[r2SCAN meta-GGA] HgCd2ZnO4 (P3m1, No. 156): D_calc = 8.03 g cm⁻³, energy above the lowest-energy combination of other phases = 84 meV/atom, cohesive energy = 3.00 eV atom⁻¹